{"compound": "Cu3 Ni4", "space_group": "R3, rhombohedral", "method": "PBEsol", "remark": "another spin order may be lower", "magnetic moment per formula unit [μB]": 1.32}